Calculations on ErZrCo2 (Fm-3m) (-3% biaxial strain in the (110) plane) with r2SCAN meta-GGA yield an electronic density of states near the Fermi level (within about 0.2 eV) of 0.424 states/eV per atom, a mean Fermi velocity ⟨vF⟩ of 5.179 10⁵ m/s, a spin polarisation in the vicinity of the Fermi level of 35.71 % and a largest atomic spin magnetic moment of 2.693 μ_B. Calculations on a (110)-cut slab of CaMgY₂ (~8 Å thick, indexed on the ordered crystal's axes, outermost Ca replaced by Sr) with GGA-PBEsol yield an electronic density of states near the Fermi level (within about 0.2 eV) of 1.608 states/eV per atom. With rMS-RPBEl, we obtain for tetragonal Sc₃Ni₂Cd (P4/mmm) an electronic density of states near the Fermi level (within about 0.2 eV) of 0.689 states/eV per atom. With HSE06 hybrid DFT, we obtain for tetragonal Mn₂GaSi (P4/mmm) an electronic density of states near the Fermi level (within about 0.2 eV) of 0.413 states/eV per atom, a spin polarisation in the vicinity of the Fermi level of -30.01 % and a largest atomic spin magnetic moment of 4.249 μ_B. With rSCAN, we obtain for InCdSb (P63mc) (remark: doubtful) an electronic density of states near the Fermi level (within about 0.2 eV) of 0.520 states/eV per atom. Calculations on orthorhombic BaIrP(110) (Cmce) (t_film = 9.1 Å) with HSE06 hybrid DFT (remark: doubtful) yield an electronic density of states near the Fermi level (within about 0.2 eV) of 0.281 states/eV per atom. With rev-vdW-DF2, we obtain for tetragonal Pd₂CuSn (P4/mmm) (pressurized to 6 GPa) an electronic density of states near the Fermi level (within about 0.2 eV) of 0.384 states/eV per atom and a mean Fermi velocity ⟨vF⟩ of 7.042 10⁵ m/s. Calculations on trigonal V₄As₂CN (P3̄m1) with r2SCAN meta-GGA yield an electronic density of states near the Fermi level (within about 0.2 eV) of 0.704 states/eV per atom.